DFT results

crystal  space group  system  functional  remark  result
Sr₆P₃O₂  I4/mmm  -  r2SCAN+rVV10  -  magnetic moment 0.0 Bohr magnetons per atom
Sc₃Ti₃Ru₂Al₄  I4/mmm  -  SevenNet-0 (machine-learned potential)  -  enthalpy of formation -0.5 eV/atom
Zn5S2SeTe2  R3m  -  PET-OMAD-S+D3(BJ) (machine-learned potential)  -  bulk modulus K 64 GPa
Ti₂Ga₃  P4/m  (100) surface, 21.7-Å-thick slab  HSE06  doubtful: it includes the strain energy of another functional's geometry  surface energy σ 1.7 J m-2
P63/mmc MnTe(10-12) on P4/nmm BiOBr(001)  -  -  r2SCAN+rVV10  -  W_sep 0.284 J m-2; shortest distance across the interface 3.13 Å; interface dipole -0.253 eV
NaSrLaF₆  P3  O dopant on a F site (next to 8 F, 1 La, 1 Na and 2 Sr), 5.56% O-doped  evGW0@r2SCAN  -  calculated gap between the highest occupied and lowest unoccupied levels 6.059 eV
Mg₅Pt  Cmcm  -  r²SCAN  -  free-carrier plasma frequency 5.60 eV; Fermi-surface rms average of vF 8.38 ×10⁵ m/s; product of resistivity and mean free path 13.9 ×10⁻¹⁶ Ω m²; lowest Drude plasma frequency 5.21 eV; highest plasma frequency ωp in any direction 6.19 eV; resistivity scaling figure of merit ρλ for the best axis 11.7 ×10⁻¹⁶ Ω m²
IrO₂(100) deposited on Ru₂Si(010)  -  -  r2SCAN+rVV10  -  W_sep 3.34 J m-2; shortest distance across the interface 1.68 Å; work function of IrO₂ minus that of Ru₂Si 1.16 eV
C15H11NO2S  P-1  -  r2SCAN+rVV10  -  mean net atomic charge of C from Bader analysis 0.16 e; mean net atomic charge of H from Bader analysis 0.07 e; mean net atomic charge of O from Bader analysis -1.20 e; mean net atomic charge of N from Bader analysis -1.29 e; mean net atomic charge of S from Bader analysis 0.51 e
Sc6GeTe3S2  C2  -  MS0  doubtful: it includes the strain energy of another functional's geometry  enthalpy of formation -1.4 eV/atom
Au5In  C2/m  -  r²SCAN  -  reflectance (λ = 450 nm) 56 %; reflectance (λ = 550 nm) 67 %; reflectance (λ = 633 nm) 75 %; reflectance (λ = 650 nm) 77 %
Ca₂LaNbO₆  R3  Zr dopant on a La site, in the growth limit that most favours this defect  r2SCAN with HSE06 band edges  further charges may be stable  ΔEf(q = +1) with the Fermi energy at the VBM -3.63 eV
Al6NP4As  P3m1  -  TPSS  doubtful: it includes the strain energy of another functional's geometry  enthalpy of formation -0.6 eV/atom
YCd₂PO₆  R3̄  -  PBEsol  -  min. optical phonon freq. at Γ (imag. as negative) 63.49 cm-1; average high-frequency dielectric constant 4.770; n∞ (orientational average) 2.184; birefringence (ne − no) -0.062
C₇H₃Br₂N  C2/m  -  r2SCAN+rVV10  -  first-neighbor distance r(C–H) 1.08 Å; first-neighbor distance r(C–N) 1.16 Å; shortest C–C bond length 1.38 Å; first-neighbor distance r(C–Br) 1.89 Å
alpha-tin selenide  Pnma  Se interstitial  HSE06  -  ε(0/-2) − Ev 0.89 eV; Ec − ε(0/-2) 0.15 eV